Calculated properties

- NiSi2 (Fm-3m, no. 225): GGA-PBE unit-cell volume 162.0 Å³, number of atoms in the cell 12, volume per atom 13.50 Å³
- ErPS4 (I41/amd, no. 141): GGA-PBEsol unit-cell volume 542.9 Å³, number of formula units Z 4
- Sc3AsS (Pnma, no. 62): r²SCAN unit-cell volume (Z = 4) 383.6 Å³
- LaAgCuZn3 (Amm2, no. 38): r2SCAN+D4 unit-cell volume 214.0 Å³, number of atoms in the cell 12
- Pd4CuAg (C2/m, no. 12): GGA-PBEsol unit-cell volume 173.6 Å³, number of formula units Z 2
- LaO(O3) (Pmn21, no. 31): r2SCAN+rVV10 unit-cell volume 139.7 Å³, number of formula units Z 2
- Ti2HfCN2 (Imm2): GGA-PBEsol unit-cell volume 123.5 Å³, number of atoms in the cell 12
- AlB2-type ScB2 (P6/mmm, no. 191): SCAN unit-cell volume 29.97 Å³, number of formula units Z 1
- LiPuI3 (P21/m, no. 11): r2SCAN+rVV10 unit-cell volume (Z = 2) 363.8 Å³
- Pb2SnSiAs4 (I-4, no. 82): r²SCAN unit-cell volume 443.3 Å³, number of atoms in the cell 16
- NaAu3Ga2Al2S8 (Pbam, no. 55): r2SCANh unit-cell volume (Z = 2) 710.7 Å³
- Cu2B2SeS3 (P2221, no. 17): r²SCAN unit-cell volume 235.7 Å³, number of atoms in the cell 16